Computed values

tetragonal Cs4Sc6CCl13 in #141 by r2SCAN+rVV10 → μ_0M 0.020 T, degree of spin polarisation at the Fermi energy -95 %
cubic Ti-Cr-Rh-Ga compound TiCrRhGa in #216 by r²SCAN → μ_0M 0.77 T, degree of spin polarisation at the Fermi energy 28 %
tetragonal LaMnSbO in #129 by r²SCAN → μ_0M 0.00 T
monoclinic Ba-Ir-In compound Ba4IrIn in #15 by r²SCAN → μ_0M 0.003 T, degree of spin polarisation at the Fermi energy 34 %
tetragonal La-Y-Sc compound LaY14Sc in #123 by r²SCAN → μ_0M 0.003 T, degree of spin polarisation at the Fermi energy 15 %
Ni5PtZn2 in Cmmm by r²SCAN → μ_0M 0.35 T, degree of spin polarisation at the Fermi energy -55 %
tetragonal ordered Cs0.5Rb0.5EuBi in #99 by r2SCAN+rVV10 → μ_0M 0.59 T
hexagonal Y-Mg-Co compound Y9Mg4Co in #194 by r²SCAN → μ_0M 0.041 T, degree of spin polarisation at the Fermi energy -18 %
tetragonal RbAmTe4 (rubidium americium telluride) in #125 by r2SCAN+rVV10 → μ_0M 0.34 T, degree of spin polarisation at the Fermi energy 64 %
MnCoC in P21/c by r²SCAN → μ_0M 1.41 T, degree of spin polarisation at the Fermi energy -37 %
monoclinic Ba6AuGa2N (barium gold gallium nitride) in #14 by r²SCAN → μ_0M 0.061 T, degree of spin polarisation at the Fermi energy -97 %
tetragonal Ni-Pd compound Ni5Pd4 in #139 by r²SCAN → μ_0M 0.56 T, degree of spin polarisation at the Fermi energy -78 %